According to r2SCAN, PbWO3(SeO3) [P-1] has a valence-band separation E_v1 − E_v2 of 0.17 eV.

At the r2SCAN level, ordered Ba0.5Ca0.5O [Pnma] shows a valence-band separation E_v1 − E_v2 of 0.00 eV.

According to r2SCAN+rVV10, Na5H29I2O24 [P-1] has a valence-band separation E_v1 − E_v2 of 0.22 eV.

According to r2SCAN, Na3ErSc2Se6 [C2/m] has a valence-band separation E_v1 − E_v2 of 0.00 eV.